DFT results

La2N2S (#15), conduction electrons by HSE06+SOC => maximum S²σ/τ at 300 K 29 ×10¹⁰ W/(m K² s), maximum S²σ/τ at 600 K 65 ×10¹⁰ W/(m K² s), maximum S²σ/τ at 900 K 89 ×10¹⁰ W/(m K² s)
Sn2TlBr5 (#140), valence-band holes by r2SCAN+SOC => maximum S²σ/τ at 300 K 16 ×10¹⁰ W/(m K² s), maximum S²σ/τ at 600 K 25 ×10¹⁰ W/(m K² s), maximum S²σ/τ at 900 K 30 ×10¹⁰ W/(m K² s)
L12 Al3Ho, conduction electrons by HSE06 => maximum S²σ/τ at 900 K 0.023 ×10¹⁰ W/(m K² s)
Y3LaS6 (#11), conduction electrons by r2SCAN+SOC => maximum S²σ/τ at 300 K 4.1 ×10¹⁰ W/(m K² s), maximum S²σ/τ at 600 K 9.4 ×10¹⁰ W/(m K² s), maximum S²σ/τ at 900 K 14 ×10¹⁰ W/(m K² s)